Computed values

CuPdV3 (001) surface (I4mm, tetragonal) | r2SCAN (remark: on the Pd side of (001), next to Pd and V) | energy barrier for O2 dissociation from the molecularly adsorbed state (r²SCAN): 0.08 eV | r2SCAN energy of O2 fragments coadsorbed on neighboring sites: -4.29 eV